DFT results

[a search for surface states (r2SCAN+rVV10)] Cl2 O3 Si2 (R-3): calculated semilocal surface band gap = 6.28 eV
[r2SCAN+rVV10] Ce1 I2 O2 Y1 (P4mm): electrons per atom (filled shells, O 2p) = 4.8, band centre from the valence band top (filled shells, O 2p) = -5.01 eV, electrons per atom (filled shells, I 5p) = 5.3, band centre from the valence band top (filled shells, I 5p) = -3.68 eV
[rev-vdW-DF2] CoPS3 (C2/m): formation energy = -0.36 eV per atom
[r2SCAN with spin–orbit coupling] Ba11 C2 N10 (P4_2/mnm): valence spin splitting = 0.00 meV, valence spin splitting coefficient α = 0.00 eV Å, conduction spin splitting = 0.00 meV, conduction spin splitting coefficient α = 0.00 eV Å
[r2SCAN+rVV10] Cl6 Fr2 Li1 Sb1 (Fm-3m): mean Bader charge (Fr) = 0.88 e, mean Bader charge (Li) = 0.92 e, mean Bader charge (Sb) = 1.71 e, mean Bader charge (Cl) = -0.73 e
[SevenNet-l3i5 (machine-learned potential)] Cr2PdNi3P3 (Amm2): shear modulus (Hill average) = 51.33 GPa, Young's modulus (Hill average) = 142.0 GPa, highest zone-centre vibration of the computed cell = 368.1 cm⁻¹, energy of mixing from PdNiP and CrNiP in the P-62m structure = -5.089 meV/atom, Poisson's ratio (Hill average) = 0.383, longitudinal speed of sound in a polycrystal = 5.992 km/s
[DFT-r2SCAN] Ge2 La2 Mn2 N1 (C2/m): largest atomic moment = 3.12 μB, magnetisation = 0.00 T, size of the spin polarisation at Fermi level = 0.00 %, lead of parallel spins over the best other order = -150 meV per magnetic atom
[DFT-r2SCAN] Ta contact to InAs(110): interface energy = 0.0604 J/m²
[DFT-r2SCAN] Be1 Ge2 N4 Zn1 (I-4), (110)-oriented surface, ZnGeN2-terminated, with N beneath, from the bulk band edges: surface electron affinity = 3.09 eV
[r2SCAN with HSE06 band edges] ordered In0.125Al0.875N (Cm), H_{i} center, in the growth environment that most promotes this defect: formation energy with Fermi level at valence band top (charge +1) = -0.91 eV, formation energy with Fermi level at valence band top (charge -1) = 5.53 eV
[r2SCAN+rVV10] C12H12Cl3FN4O3S (P1): nearest neighbours (C–Cl) = 1.72 Å
[DFT-r2SCAN] As4 Ru1 (P-1): formation energy = -0.24 eV per atom
[r2SCAN with spin–orbit coupling] alpha-PbO2 (Pbcn) (remark: The undoped crystal's own electrons and holes change the coefficient by 10 μV/K or more up to 10²¹ per cm³ at 300 K, up to 10²¹ at 600 K and up to 10²¹ at 900 K, and the second set's often at heavier doping and lower temperature too. Those values, of which some even have their sign reversed, hang on the overlap, and on giving electrons and holes the same relaxation time. r2SCAN can close a real gap): undoped Seebeck coefficient with scattering by density of states (300 K) = -106 μV/K, undoped Seebeck coefficient with scattering by density of states (600 K) = -61 μV/K, undoped Seebeck coefficient with scattering by density of states (900 K) = -49 μV/K
[DFT-r2SCAN] Ba2LaGaO5 (P21/c): bulk modulus = 74 GPa
[DFT-r2SCAN] In3 Ir1 Sc3 Sn2 (P-62m): mean Bader basin volume (Sc) = 13.1 Å³, mean Bader basin volume (Ir) = 26.3 Å³, mean Bader basin volume (In) = 21.8 Å³, mean Bader basin volume (Sn) = 33.9 Å³
[r2SCAN+rVV10] ZnSnSb2(110) covered by KYS2(10-14): work of separation = 0.42 J/m², shortest distance across = 2.55 Å, interface dipole = -0.99 eV
[DFT-r2SCAN] Ag1 Ba3 (Cmcm), (010)-oriented surface, Ba-terminated, with 2 Ba beneath: outer atoms move out from slab middle (Ba) = 0.02 Å
[r2SCAN+U] Ba2Co(SeO3)2Cl2 (Pnnm), at 300 K: frequency below which heat is carried (50%) = 44 cm-1, frequency below which heat is carried (90%) = 198 cm-1
[r2SCAN+rVV10 shifted to the HSE06 gap] FrPt2S3 (R-3m): refractive index at long wavelengths = 2.69, electronic permittivity = 7.24, refractive index at 589 nm = 3.10, birefringence at long wavelengths = 0.520, birefringence at 589 nm = 0.780, onset of direct absorption at 1 per μm = 2.24 eV
[DFT-PBEsol] AlB2-type ZrB2, Co_{Zr} center, substituted fraction x = 1/8: substitution energy = 4.72 eV
[DFT-r2SCAN] La2 S6 Sc1 Ti1 (P2_1/c): electrons per atom (filled shells, La 5d) = 1.7, electrons per atom (filled shells, La 4f) = 0.2, band centre from the valence band top (filled shells, La 4f) = -2.57 eV, electrons per atom (filled shells, Sc 3d) = 1.6, electrons per atom (filled shells, Ti 3d) = 2.6, band centre from the valence band top (filled shells, Ti 3d) = -2.73 eV
[DFT-r2SCAN] Bi2 La2 O12 Ti3 (I4/mmm): quadrupole coupling size (Bi) = 258 MHz, highest NQR line (Bi) = 43.0 MHz
[derived from diffusion Monte Carlo on cohesion (with LDA's fixed nodes) and from the RPA on formation and cohesion (on r2SCAN's orbitals)] stibnite Sb2S3 (Pnma): shortfall of the RPA's cohesive energy = 0.07 eV per atom
[DFT-r2SCAN] Al1 Co4 Mn3 (I4/mmm): absorption of a small sphere in water (400 to 700 nm) = 8.0 μm²/μm³, absorption of a small sphere in water (700 to 1350 nm) = 7.9 μm²/μm³
[r2SCAN with HSE06 band edges] zinc blende Ge0.5Si0.5, As_{i} center, in the growth environment that most promotes this defect: formation energy with Fermi level in mid gap = 4.14 eV
[optPBE-vdW] Ge1 Pd1 S4 (P2/m): lowest optical phonon at the zone centre (negative if imaginary) = 121.8 cm⁻¹
[DFT-r2SCAN] rutile VO2 (P4_2/mnm): density = 4.722 g/cm³, mean distance to the nearest neighbour = 1.910 Å, lattice constant a = 4.540 Å, lattice constant c = 2.830 Å, mean distance from the V site to its 6 nearest neighbours = 1.916 Å [experiment: density = 4.65 g/cm³ (tetragonal, theoretical density), a = 4.549 Å (tetragonal)]
[DFT-r2SCAN] Fe1 Nb8 (Fmmm): density = 8.53 g/cm³, energy above competing phases = 55 meV/atom, cohesive energy = 6.19 eV/atom, states at Fermi level = 1.07 per eV per atom
[r2SCAN shifted to the HSE06 gap] O3 Sn1 Sr1 (P2_1/m): refractive index at 589 nm (at 8° from c) = 1.78, refractive index at 589 nm (along b) = 1.80, refractive index at 589 nm (nearly perpendicular to the bc plane) = 1.92
[DFT-r2SCAN] BaAs2O6 (C2/c), (010) surface, ending in 2 O over As, from the bulk band edges: surface ionization energy = 8.30 eV
[r2SCAN with HSE06 band edges] B1 N3 Sr3 (P4/mmm), Li_{Sr} center, Wyck. 2h, x/a = 0.5, y/b = 0.5, z/c = 0.29 (remark: further charges may be stable): transition level above valence band (0/-1) = 0.18 eV, transition level below conduction band (0/-1) = 1.14 eV
[r2SCAN with HSE06 band edges] Cu1 N2 P1 (I-42d), Mn_{Cu} center, Δμ from equilibrium with the host's decomposition products: formation energy with Fermi level at valence band top (charge 0) = 1.93 eV, formation energy with Fermi level at valence band top (charge -1) = 5.53 eV, formation energy with Fermi level at valence band top (charge -2) = 9.22 eV